Computed values

At the r2SCAN meta-GGA level, ScZr3Rh12 in P4/mmm shows a width of the energy range where the principal components of Re ε differ in sign of 0.00 eV and a mean ε2 over 800–2500 nm (interband only, no Drude term) of 48.
At the r2SCAN meta-GGA level, Pt2Sr5Zn5 in C2/m shows a width of the energy range where the principal components of Re ε differ in sign of 0.00 eV and a mean ε2 over 800–2500 nm (interband only, no Drude term) of 36.
According to r²SCAN+rVV10, LaRuSb2 in P4/nmm has a width of the energy range where the principal components of Re ε differ in sign of 0.00 eV and a mean ε2 over 800–2500 nm (interband only, no Drude term) of 36.
According to r2SCAN meta-GGA, Ag9Al2Sr in I4_1/amd has a width of the energy range where the principal components of Re ε differ in sign of 0.00 eV and a mean ε2 over 800–2500 nm (interband only, no Drude term) of 59.